RbNaMoO₄ (space group P2₁/m); r²SCAN; electron density of states mass: 4.9 m_e; effective density of conduction states at 300 K: 2.7e+20 per cm³; distance to the next conduction band: 0.00 eV; hole mass: 7.4 m_e; hole density of states mass: 14 m_e; effective density of valence states at 300 K: 1.3e+21 per cm³
GaPCl (space group R3̄m); r2SCAN+rVV10 shifted to the HSE06 gap; calculated onset above band gap: 1.24 eV; onset of direct absorption at 10 per μm: 3.78 eV; direct absorption at 589 nm: 0.19 per μm; efficiency of an ideal solar cell 0.5 μm thick by direct absorption: 6.9 %
La₈P₃Se₄S (space group R3̄m); r2SCAN+rVV10; plasma frequency: 3.59 eV; rms Fermi velocity: 5.84 ×10⁵ m/s; resistivity times mean free path: 23.5 ×10⁻¹⁶ Ω m²; lowest plasma frequency: 3.27 eV; highest plasma frequency: 3.75 eV; resistivity times mean free path along best axis: 22.0 ×10⁻¹⁶ Ω m²
RbVF₄·2H₂O (111̄) (space group C2/c), Rb-terminated, with H beneath; r2SCAN+U; filled surface states above valence top: 0.15 eV; tensile surface stress averaged over directions: -0.1 N/m